LiY₄ZnAl₂ (R-3m, rhombohedral) / r2SCAN / density of states at the Fermi energy 0.74 per eV per atom
SrAg₂GaGe (Imm2, orthorhombic), on the lattice of SrZn2GaGe / optB86b-vdW / D(E) averaged from about 0.2 eV below to about 0.2 eV above EF 0.368 states/eV per atom
Y₂SiO₅ (10-1) on rhombohedral CuAlO₂ (01-12) / r2SCAN+rVV10 / work of separation (WoS) 1.25 J/m2 / closest atomic contact across the interface 1.88 Å / interface dipole Δ -0.36 eV
BaNiSi₃ (I4mm, tetragonal) / r2SCAN / mean atomic volume 18 Å³/atom
Cu₃TeS₂ (C2/m, monoclinic) / r2SCAN / average QTAIM atomic volume of Cu 13.6 Å^3 / average QTAIM atomic volume of Te 28.9 Å^3 / average QTAIM atomic volume of S 22.5 Å^3
ilmenite CoTiO₃, (10-14) surface plane, top layer O, then 2 O, from the bulk band edges / r2SCAN+U / E_vac − E_CBM 3.9 eV
BaHf₂N₃ (Immm, orthorhombic) / r2SCAN / Ba-site Vzz 14.0 ×10²¹ V/m² / EFG asymmetry (Ba) 0.45 / size of the Ba NMR quadrupolar coupling CQ 80.1 MHz / Ba NQR frequency ν_NQR (highest line) 41.3 MHz / Hf-site Vzz 6.42 ×10²¹ V/m² / EFG asymmetry (Hf) 0.17
Sr₂Au₇In₂ (C2/m, monoclinic) / r2SCAN / N(EF) with SOC 0.33 per eV per atom